{"compound": "tetragonal MnNi2ZnN", "space_group": "P4/mmm", "method": "r2SCAN meta-GGA", "principal EFG component Vzz at the N site [×10²¹ V/m²]": -2.49, "ηQ(N)": 0.00, "magnitude of e²qQ/h at the N site [MHz]": 1.23, "highest pure quadrupole resonance frequency of nitrogen [MHz]": 0.924}
{"compound": "ZnCo(PO4)(OH)", "space_group": "P-1", "method": "r²SCAN+U", "principal EFG component Vzz at the Zn site [×10²¹ V/m²]": 6.85, "ηQ(Zn)": 0.60, "magnitude of e²qQ/h at the Zn site [MHz]": 20.2, "highest pure quadrupole resonance frequency of zinc [MHz]": 5.71, "principal EFG component Vzz at the H site [×10²¹ V/m²]": 3.82, "ηQ(H)": 0.04}
{"compound": "tetragonal Sc4TiCo5", "space_group": "P4/mmm", "method": "r2SCAN meta-GGA", "principal EFG component Vzz at the Ti site [×10²¹ V/m²]": 1.25, "ηQ(Ti)": 0.00, "magnitude of e²qQ/h at the Ti site [MHz]": 7.49, "highest pure quadrupole resonance frequency of titanium [MHz]": 1.60}
{"compound": "Ba3Ir2O9", "space_group": "R-3c", "method": "r2SCAN meta-GGA", "principal EFG component Vzz at the Ba site [×10²¹ V/m²]": 2.41, "ηQ(Ba)": 0.49, "magnitude of e²qQ/h at the Ba site [MHz]": 13.7, "highest pure quadrupole resonance frequency of barium [MHz]": 7.13}
{"compound": "monoclinic Ca5Ag2", "space_group": "C2/c", "method": "r2SCAN meta-GGA", "principal EFG component Vzz at the Ag site [×10²¹ V/m²]": 3.53, "ηQ(Ag)": 0.52}
{"compound": "monoclinic MgZn11Ga", "space_group": "C2/m", "method": "r2SCAN meta-GGA", "principal EFG component Vzz at the Mg site [×10²¹ V/m²]": 0.30, "ηQ(Mg)": 0.35, "magnitude of e²qQ/h at the Mg site [MHz]": 1.45, "highest pure quadrupole resonance frequency of magnesium [MHz]": 0.424, "principal EFG component Vzz at the Ga site [×10²¹ V/m²]": 1.52, "ηQ(Ga)": 0.58}
{"compound": "monoclinic SrC", "space_group": "C2/m", "method": "r²SCAN+rVV10", "principal EFG component Vzz at the Sr site [×10²¹ V/m²]": -4.90, "ηQ(Sr)": 0.92, "magnitude of e²qQ/h at the Sr site [MHz]": 36.2, "highest pure quadrupole resonance frequency of strontium [MHz]": 5.59, "principal EFG component Vzz at the C site [×10²¹ V/m²]": -6.38, "ηQ(C)": 0.03}
{"compound": "monoclinic Cs2WBrF6", "space_group": "C2/m", "method": "r²SCAN+U", "principal EFG component Vzz at the Br site [×10²¹ V/m²]": -4.49, "ηQ(Br)": 0.36, "magnitude of e²qQ/h at the Br site [MHz]": 33.5, "highest pure quadrupole resonance frequency of bromine [MHz]": 17.1}
{"compound": "orthorhombic Yb2FeSbO7", "space_group": "Imma", "method": "r²SCAN+U", "principal EFG component Vzz at the Fe site [×10²¹ V/m²]": 6.10, "ηQ(Fe)": 0.91, "principal EFG component Vzz at the Sb site [×10²¹ V/m²]": 13.4, "ηQ(Sb)": 0.38, "magnitude of e²qQ/h at the Sb site [MHz]": 176, "highest pure quadrupole resonance frequency of antimony [MHz]": 51.4}
{"compound": "monoclinic Rb2Nb2P2S11", "space_group": "P2_1/m", "method": "r²SCAN+rVV10", "principal EFG component Vzz at the Nb site [×10²¹ V/m²]": 7.17, "ηQ(Nb)": 0.40, "magnitude of e²qQ/h at the Nb site [MHz]": 55.5, "highest pure quadrupole resonance frequency of niobium [MHz]": 9.13}
{"compound": "orthorhombic FrAgThS3", "space_group": "Cmcm", "method": "r²SCAN+rVV10", "principal EFG component Vzz at the Fr site [×10²¹ V/m²]": 16.1, "ηQ(Fr)": 0.14, "principal EFG component Vzz at the Ag site [×10²¹ V/m²]": -3.82, "ηQ(Ag)": 0.45, "principal EFG component Vzz at the Th site [×10²¹ V/m²]": -16.1, "ηQ(Th)": 0.81}
{"compound": "HfZrSi", "space_group": "Fmmm", "method": "r2SCAN meta-GGA", "principal EFG component Vzz at the Hf site [×10²¹ V/m²]": -5.71, "ηQ(Hf)": 0.90, "magnitude of e²qQ/h at the Hf site [MHz]": 466, "highest pure quadrupole resonance frequency of hafnium [MHz]": 91.0, "principal EFG component Vzz at the Zr site [×10²¹ V/m²]": 4.18, "ηQ(Zr)": 0.18}
{"compound": "trigonal GdPtSbO6", "space_group": "P312", "method": "r2SCAN meta-GGA", "principal EFG component Vzz at the Gd site [×10²¹ V/m²]": -8.92, "ηQ(Gd)": 0.00, "magnitude of e²qQ/h at the Gd site [MHz]": 274, "highest pure quadrupole resonance frequency of gadolinium [MHz]": 137, "principal EFG component Vzz at the Sb site [×10²¹ V/m²]": 6.18, "ηQ(Sb)": 0.00}
{"compound": "Ca3GaN3", "space_group": "Cmce", "method": "r2SCAN meta-GGA", "principal EFG component Vzz at the Ga site [×10²¹ V/m²]": 4.81, "ηQ(Ga)": 0.86, "magnitude of e²qQ/h at the Ga site [MHz]": 19.9, "highest pure quadrupole resonance frequency of gallium [MHz]": 11.1}
{"compound": "monoclinic Li5CuS3", "space_group": "C2/c", "method": "r2SCAN meta-GGA", "principal EFG component Vzz at the Cu site [×10²¹ V/m²]": -1.61, "ηQ(Cu)": 0.94, "magnitude of e²qQ/h at the Cu site [MHz]": 8.54, "highest pure quadrupole resonance frequency of copper [MHz]": 4.86}
{"compound": "hexagonal Mg2MnNi3", "space_group": "P6_3/mmc", "method": "r2SCAN meta-GGA", "principal EFG component Vzz at the Mg site [×10²¹ V/m²]": -0.17, "ηQ(Mg)": 0.00, "magnitude of e²qQ/h at the Mg site [MHz]": 0.805, "highest pure quadrupole resonance frequency of magnesium [MHz]": 0.242, "principal EFG component Vzz at the Mn site [×10²¹ V/m²]": -5.63, "ηQ(Mn)": 0.00}
{"compound": "LaY5Sc2", "space_group": "Pbam", "method": "r2SCAN meta-GGA", "principal EFG component Vzz at the La site [×10²¹ V/m²]": 6.71, "ηQ(La)": 0.87, "magnitude of e²qQ/h at the La site [MHz]": 33.4, "highest pure quadrupole resonance frequency of lanthanum [MHz]": 6.58}
{"compound": "orthorhombic Sc3Sb2P", "space_group": "Fddd", "method": "r2SCAN meta-GGA", "principal EFG component Vzz at the P site [×10²¹ V/m²]": 0.44, "ηQ(P)": 0.63}
{"compound": "tetragonal BaAgSF", "space_group": "P4/nmm", "method": "r2SCAN meta-GGA", "principal EFG component Vzz at the S site [×10²¹ V/m²]": 2.51, "ηQ(S)": 0.00, "magnitude of e²qQ/h at the S site [MHz]": 4.20, "highest pure quadrupole resonance frequency of sulfur [MHz]": 2.10, "principal EFG component Vzz at the F site [×10²¹ V/m²]": 0.76, "ηQ(F)": 0.00}
{"compound": "hexagonal RuBe2", "space_group": "P6_3/mmc", "method": "r2SCAN meta-GGA", "principal EFG component Vzz at the Ru site [×10²¹ V/m²]": -0.32, "ηQ(Ru)": 0.00, "magnitude of e²qQ/h at the Ru site [MHz]": 3.56, "highest pure quadrupole resonance frequency of ruthenium [MHz]": 1.07}
{"compound": "trigonal BaPbTeO6", "space_group": "P312", "method": "r2SCAN meta-GGA", "principal EFG component Vzz at the Te site [×10²¹ V/m²]": 1.74, "ηQ(Te)": 0.00, "principal EFG component Vzz at the O site [×10²¹ V/m²]": 10.3, "ηQ(O)": 0.88, "magnitude of e²qQ/h at the O site [MHz]": 6.38, "highest pure quadrupole resonance frequency of oxygen [MHz]": 1.72}
{"compound": "RbSrCrF6", "space_group": "Imma", "method": "r²SCAN+U", "principal EFG component Vzz at the Rb site [×10²¹ V/m²]": 3.77, "ηQ(Rb)": 0.54, "magnitude of e²qQ/h at the Rb site [MHz]": 12.2, "highest pure quadrupole resonance frequency of rubidium [MHz]": 6.37, "principal EFG component Vzz at the Sr site [×10²¹ V/m²]": 8.40, "ηQ(Sr)": 0.76}
{"compound": "rhombohedral Ni2CrSnO6", "space_group": "R3", "method": "r²SCAN+U", "principal EFG component Vzz at the Cr site [×10²¹ V/m²]": 0.34, "ηQ(Cr)": 0.00, "magnitude of e²qQ/h at the Cr site [MHz]": 1.25, "highest pure quadrupole resonance frequency of chromium [MHz]": 0.625, "principal EFG component Vzz at the Sn site [×10²¹ V/m²]": 3.06, "ηQ(Sn)": 0.00}
{"compound": "triclinic C26H34N4O6S2", "space_group": "P-1", "method": "r²SCAN+rVV10", "principal EFG component Vzz at the S site [×10²¹ V/m²]": -18.4, "ηQ(S)": 0.97, "magnitude of e²qQ/h at the S site [MHz]": 30.8, "highest pure quadrupole resonance frequency of sulfur [MHz]": 17.7}